Simulation summary

Calculations on Se [P3121] with PBEsol yield a cell volume V of 72.17 Å³ and a number of atoms in the cell of 3.
With r2SCAN+rVV10, we obtain for Ge3I4Br2 [P-3m1] a unit cell volume (9 atoms) of 301.7 Å³.
Calculations on Fe4Co3Ni [P2/m] with r2SCAN yield a unit cell volume (16 atoms) of 182.9 Å³.
With PBE, we obtain for MnFeCo2 [P4/mmm] a volume of the unit cell of 46.62 Å³ and a number of formula units Z of 1.
With r2SCAN, we obtain for GeRuO3 [P21/c] a volume of the unit cell of 809.6 Å³, a number of formula units Z of 16 and a volume per atom of 10.12 Å³.
Calculations on Li5AgS4 [C2/m] with PBEsol yield a unit cell volume of 373.7 Å³ and a number of formula units Z of 2.
With r2SCAN+rVV10, we obtain for (NH4)2SnF6 [P-3m1] a volume of the unit cell of 144.3 Å³ and a number of formula units Z of 1.
With r2SCAN, we obtain for SmIrIn [P63mc] a cell volume V of 131.9 Å³ and a number of atoms in the cell of 6.
Calculations on Zr5Si [R32] with vdW-DF2 yield a unit cell volume (hexagonal axes) of 410.6 Å³ and a number of formula units Z of 3.
With rev-vdW-DF2, we obtain for SnZnS2 [P4mm] a volume of the conventional unit cell of 89.77 Å³, a number of atoms in the cell of 4 and a volume per atom of 22.44 Å³.
With PBE+D3(BJ), we obtain for Hf4ZrSe10 [P-3m1] a volume of the conventional unit cell of 363.5 Å³, a number of atoms in the cell of 15 and a volume per atom of 24.23 Å³.
Calculations on Al4N3P [P3m1] with HSEsol yield a unit cell volume (8 atoms) of 98.16 Å³ and a volume per atom of 12.27 Å³.
Calculations on ZrTaN2 [P63/mmc] with r2SCAN yield a unit cell volume (8 atoms) of 89.92 Å³.
Calculations on LiNi2O4 [Fd-3m] with r2SCANh yield a unit cell volume of 508.5 Å³ and a number of atoms in the cell of 56.
Calculations on MgCu2SnS4 [P-42m] with r2SCAN yield a unit cell volume of 164.3 Å³, a number of atoms in the cell of 8 and a volume per atom of 20.54 Å³.
Calculations on chalcopyrite ZnGeAs2 with vdW-DF-cx yield a unit cell volume (16 atoms) of 359.8 Å³.
Calculations on LaBiOTe2 [R-3m] with r2SCAN+rVV10 yield a unit cell volume (hexagonal axes, 30 atoms) of 860.4 Å³ and a volume per atom of 28.68 Å³.
Calculations on MgPt2Si [Cmcm] with r2SCAN yield a cell volume V of 246.4 Å³, a number of atoms in the cell of 16 and a volume per atom of 15.40 Å³.
Calculations on NaCuNb2S4 [R3m] with r2SCAN yield a cell volume V (hexagonal axes, 24 atoms) of 412.8 Å³.
With r2SCAN, we obtain for Ni2Si3 [P-4c2] a unit cell volume of 251.0 Å³, a number of formula units Z of 4 and a volume per atom of 12.55 Å³.
Calculations on zinc-blende GaSb [F-43m] with PBE yield a unit cell volume of 240.1 Å³, a number of formula units Z of 4 and a volume per atom of 30.02 Å³.
With r2SCAN, we obtain for Fe2Ru3CoAl6 [Amm2] a volume of the unit cell of 304.6 Å³ and a number of atoms in the cell of 24.
Calculations on W5Si3-type Cr5Si3 with PBEsol yield a conventional cell volume of 365.8 Å³ and a number of atoms in the cell of 32.
With rigid-ion Morse (force field), we obtain for α-quartz GeO2 [P3121] a volume of the unit cell (9 atoms) of 149.5 Å³ and a volume per atom of 16.61 Å³.